PBEsol run on CaRhNiSi2 (space group I-4m2), +1.2% uniaxial strain along [110] finished: lowest zone-center optical phonon frequency (negative if imaginary) = 174.6 cm^-1
PBEsol run on WPt₅Cu₄ (space group P4/mmm, tetragonal) finished: lowest zone-center optical phonon frequency (negative if imaginary) = 42.50 cm^-1
HSE06 run on Eu2Zn2GeSn (space group P-6m2) (remark: doubtful: it relaxed to a cell whose proportions differ from the given one's by over 8%) finished: lowest zone-center optical phonon frequency (negative if imaginary) = 51.53 cm^-1
HISS run on gamma-TiCu (space group P4/nmm, tetragonal), +4.5% shear strain between [100] and [001] finished: lowest zone-center optical phonon frequency (negative if imaginary) = 177.2 cm^-1
HSEsol run on TaTiSi₂C₄ (space group P3m1, trigonal) finished: lowest zone-center optical phonon frequency (negative if imaginary) = 79.82 cm^-1
HSE06 run on BeCd₂ZnTe₄ (space group R3m, rhombohedral) finished: lowest zone-center optical phonon frequency (negative if imaginary) = 28.35 cm^-1
r²SCAN+D3(BJ) run on CsAgO₂ (space group C2/c, monoclinic) finished: lowest zone-center optical phonon frequency (negative if imaginary) = 47.57 cm^-1, relative permittivity ε_r (electronic contribution, averaged over directions) = 3.718, zero-frequency electronic refractive index (directional average) = 1.928
PBEsol run on Cs₂AuCdI (space group P4/nmm, tetragonal), at 6 GPa finished: lowest zone-center optical phonon frequency (negative if imaginary) = 17.94 cm^-1
PBEsol run on InGa₂Sb₃ (space group I4̄m2, tetragonal) finished: lowest zone-center optical phonon frequency (negative if imaginary) = 41.15 cm^-1, isotropic average of the lattice thermal conductivity tensor at 300 K = 11.63 W/(m K), phonon thermal conductivity κ_ph in the plane normal to c at 300 K = 12.54 W/(m K), κ_L,c(300 K) = 9.811 W/(m K), Tr(κ_L)/3 at 300 K with zero isotopic mass variance = 11.75 W/(m K)
r²SCAN+D3(BJ) run on CsTiO₆I (space group P312, trigonal), -3% biaxial strain in the (0001) plane finished: lowest zone-center optical phonon frequency (negative if imaginary) = 56.93 cm^-1, relative permittivity ε_r (electronic contribution, averaged over directions) = 3.303, zero-frequency electronic refractive index (directional average) = 1.817, birefringence Δn (n_e − n_o) = -0.303
r2SCAN run on B11 TiAu (space group P4/nmm) finished: lowest zone-center optical phonon frequency (negative if imaginary) = 100.3 cm^-1
r2SCAN run on Ag₂HgGeS₂Te₂ (space group C2, monoclinic) finished: lowest zone-center optical phonon frequency (negative if imaginary) = 22.77 cm^-1
PET-OMat-S (machine-learned potential) run on La₅Ag (space group P4/mmm, tetragonal), +2% biaxial strain in the (110) plane finished: lowest zone-center optical phonon frequency (negative if imaginary) = 38.77 cm^-1
PET-OMAD-S (machine-learned potential) run on Cu₂HgSiSe₄ (space group I4̄2m, tetragonal) finished: lowest zone-center optical phonon frequency (negative if imaginary) = 33.70 cm^-1
r2SCAN run on Ta₄NbW (space group C2/m, monoclinic), -1.6% biaxial strain in the (010) plane finished: lowest zone-center optical phonon frequency (negative if imaginary) = 110.3 cm^-1
MACE-MPA-0 (machine-learned potential) run on La₂Mn₂O₃Te₂ (space group I4/mmm, tetragonal), -1.6% biaxial strain in the (100) plane finished: lowest zone-center optical phonon frequency (negative if imaginary) = 73.14 cm^-1